NaMnFe2(PO4)3 [C2/c] by r2SCAN+U -> energy above hull 0.0 meV/atom, density 3.58 g/cm³; vs experiment: density 3.62 g/cm³ (alluaudite, calculated from X-ray cell)
Rb2Ti(PO4)2 [P-3] by r²SCAN -> energy above hull 1 meV/atom, cohesive energy 5.44 eV/atom, density 3.27 g/cm³
Fr2Sn3Te5 [C2/m] by r2SCAN+rVV10 -> energy above hull 32 meV/atom, density 5.69 g/cm³, formation energy with spin-orbit coupling -0.582 eV/atom
CsFe2Cl6 (cesium iron chloride) [C2, no. 5] by r2SCAN+U+rVV10 -> energy above hull 105 meV/atom, density 2.61 g/cm³
Tl2RhNp3O12 (thallium rhodium neptunium oxide) [P1, no. 1] by r2SCAN+U -> energy above hull 96 meV/atom, density 7.34 g/cm³
CaCu2S2 (calcium copper sulfide) [Pnma, no. 62] by r²SCAN -> energy above hull 56 meV/atom, cohesive energy 4.22 eV/atom, density 4.53 g/cm³
Na2PbF4 (sodium lead fluoride) [Fd-3m, no. 227] by r²SCAN -> energy above hull 78 meV/atom, cohesive energy 3.92 eV/atom, density 4.84 g/cm³, formation energy with spin-orbit coupling -2.656 eV/atom
RhSbSe4 [C2/m, no. 12] by r2SCAN+rVV10 -> energy above hull 0.0 meV/atom, cohesive energy 3.64 eV/atom, density 6.34 g/cm³, formation energy with spin-orbit coupling -0.403 eV/atom
PuSnOSe2 [P4/nmm] by r2SCAN+rVV10 (remark: One compound that might be among its lowest competing phases, Pu3O3Se2 (structure by analogy, space group Pnma, with 32 atoms in its primitive cell), went uncalculated, so the energy above the hull may be too low) -> energy above hull 0.0 meV/atom
RbCuSbCl6 [P1, no. 1] by r2SCAN+rVV10 -> energy above hull 56 meV/atom, cohesive energy 2.98 eV/atom, density 3.37 g/cm³, formation energy with spin-orbit coupling -1.237 eV/atom
rubidium tetrathiotungstate [Pnma, no. 62] by r2SCAN+rVV10 -> energy above hull 0.0 meV/atom, cohesive energy 4.36 eV/atom, density 3.85 g/cm³, formation energy with spin-orbit coupling -1.160 eV/atom
cubic potassium calcium fluoride by r²SCAN -> energy above hull 30 meV/atom, cohesive energy 4.80 eV/atom, density 2.62 g/cm³; vs experiment: KCaF3 (Pnma): density 2.67 g/cm³ (single crystal, laser host, lightly Yb-doped)